WV$_{7}$Ta$_{7}$PoO$_{40}$ (Cm, No. 8) by r²SCANh → magnetic moment per formula unit 0.00 μB
NiVGe (P6$_{3}$/mmc, No. 194) by r²SCAN → magnetic moment per formula unit 0.00 μB
Lu$_{3}$O$_{4}$Br (Cmcm, No. 63) by GGA-PBE → magnetic moment per formula unit 0.00 μB
NaRb$_{2}$P (P6$_{3}$/mmc, No. 194) by r²SCAN+rVV10 → magnetic moment per formula unit 0.00 μB
Mn2(PO4)Cl (Pna21) by r²SCAN+U → magnetic moment per formula unit 0.00 μB
Bi$_{4}$Cd$_{4}$La (P$\bar{3}$m1, No. 164) by r²SCAN → magnetic moment per formula unit 0.00 μB
karrooite (MgTi2O5) (Cmcm) by r²SCAN → magnetic moment per formula unit 0.00 μB
Nd2InGa2 (P4/mbm) by r²SCAN+rVV10 (remark: 4f moments left out) → magnetic moment per formula unit 0.00 μB
LuTlS$_{2}$ (P6$_{3}$/mmc, No. 194) by r²SCAN+rVV10 → magnetic moment per formula unit 0.00 μB
Pd$_{6}$FeMg (P4/mmm, No. 123) by TM → magnetic moment per formula unit 4.32 μB
Ni$_{2}$MgO$_{3}$ (Fm$\bar{3}$m, No. 225) by HSE (remark: the magnetic order is undecided) → magnetic moment per formula unit 1.33 μB
Ni$_{4}$BaO$_{8}$ (R$\bar{3}$m, No. 166) by r²SCAN (remark: other calculations of this phase find no net moment) → magnetic moment per formula unit 1.91 μB
FeCrW$_{2}$ (Fm$\bar{3}$m, No. 225) by r²SCAN (remark: another spin order may be lower) → magnetic moment per formula unit 1.91 μB
NiO (Fm-3m) by vdW-DF-cx (remark: not the ground state) → magnetic moment per formula unit 1.46 μB
SrBaI$_{4}$ (I4$_{1}$/amd, No. 141) by HSEsol → magnetic moment per formula unit 0.00 μB
Bi$_{2}$ZrSc$_{3}$ (P$\bar{4}$m2, No. 115) by r²SCAN → magnetic moment per formula unit 0.00 μB
α-MnSe by r²SCAN → magnetic moment per formula unit 0.00 μB
Th$_{5}$La$_{5}$Sr$_{2}$O$_{18}$I$_{3}$ (Cmcm, No. 63) by r²SCAN → magnetic moment per formula unit 0.00 μB
SnAlNi$_{6}$ (P4/mmm, No. 123) by r²SCAN → magnetic moment per formula unit 0.00 μB
FeAuBaF$_{6}$ (C2, No. 5) by vdW-DF-cx (remark: another spin order may be lower) → magnetic moment per formula unit 5.00 μB
RbSbO$_{3}$ (Pm$\bar{3}$m, No. 221) by HSE → magnetic moment per formula unit 0.00 μB
InMn (P6/mmm, No. 191) by HSE12 (remark: another spin order may be lower) → magnetic moment per formula unit 4.16 μB
HfBaTe$_{3}$ (Pnma, No. 62) by r²SCAN+rVV10 → magnetic moment per formula unit 0.00 μB
Ga$_{2}$Fe$_{5}$Si (C2/m, No. 12) by r²SCAN → magnetic moment per formula unit 12.71 μB